Calculated properties

According to DFT-r2SCAN, strontium hydride fluoride in #216 has a volume of the unit cell of 196.7 Å³ and a number of atoms in the cell of 12.
According to optB86b-vdW, ytterbium(II) chloride in #61 has a cell volume V (Z = 8) of 584.2 Å³.
At the DFT-PBE level, Zr2CN in #12 shows a unit cell volume of 201.8 Å³, a number of atoms in the cell of 16 and a volume per atom of 12.61 Å³.
At the HISS level, Au3Ag2In in #187 shows a volume of the conventional unit cell of 110.7 Å³ and a number of formula units Z of 1.
At the r2SCAN+rVV10 level, C12H14O4S in #4 shows a volume of the unit cell (Z = 2) of 575.4 Å³.
At the DFT-r2SCAN level, Ba7CuAl17Se32 in P1 shows a unit-cell volume (57 atoms) of 1634 Å³.
According to r2SCAN+D3(BJ), BiInSb2S6 in #8 has a unit cell volume of 490.5 Å³ and a number of atoms in the cell of 20.
At the DFT (LDA) level, K2NaLiS2 in #115 shows a unit cell volume of 132.3 Å³ and a number of atoms in the cell of 6.
At the DFT-r2SCAN level, OsGaO4 in #14 shows a unit cell volume (12 atoms) of 125.4 Å³.
According to PET-OMat-S (machine-learned potential), CdSb-type zinc monoantimonide has a unit cell volume (16 atoms) of 403.9 Å³ and a volume per atom of 25.24 Å³.
At the PET-OMat-S (machine-learned potential) level, Ga3PAs2 in #156 shows a conventional cell volume (12 atoms) of 273.6 Å³.
At the DFT-r2SCAN level, CsV4O8 in #8 shows a unit cell volume (Z = 2) of 414.2 Å³.
At the MACE-MPA-0+D3(BJ) (machine-learned potential) level, 3C-aluminum nitride shows a unit cell volume of 84.01 Å³ and a number of atoms in the cell of 8.
At the DFT-PBEsol level, SrTl2Pb in P4/mmm shows a unit-cell volume of 117.5 Å³, a number of atoms in the cell of 4 and a volume per atom of 29.37 Å³.
At the DFT-PBE level, ScRu3C in Pm-3m shows a volume of the conventional unit cell (5 atoms) of 67.59 Å³.
According to vdW-DF2, Mo3Au in #223 has a cell volume (Z = 2) of 138.5 Å³.
At the DFT-HSE06 level, LaCo3Al2 in #191 (remark: doubtful) shows a volume of the unit cell (6 atoms) of 101.6 Å³ and a volume per atom of 16.93 Å³.
According to PET-OMat-S (machine-learned potential), Co2PtPdSi2 in #99 has a volume of the conventional unit cell of 77.26 Å³ and a number of atoms in the cell of 6.
According to DFT-PBE, Sr2ZrTiO6 in #87 has a cell volume V of 262.7 Å³ and a number of formula units Z of 2.
At the DFT-HSE06 level, K12SiTe3F10 in Im-3m shows a unit cell volume (Z = 2) of 1220 Å³.
According to DFT-r2SCAN, Sc2MoN4 in #186 has a cell volume V of 352.0 Å³ and a number of atoms in the cell of 28.
At the DFT-r2SCAN level, ScHfCoCu in #216 shows a unit cell volume of 259.4 Å³ and a number of formula units Z of 4.
At the DFT-PBE level, CoCu in P-6m2 shows a unit cell volume of 22.96 Å³ and a number of formula units Z of 1.
According to DFT-r2SCAN, RbMgZnBO3Br2 in #146 has a unit cell volume (hexagonal axes) of 643.5 Å³ and a number of atoms in the cell of 27.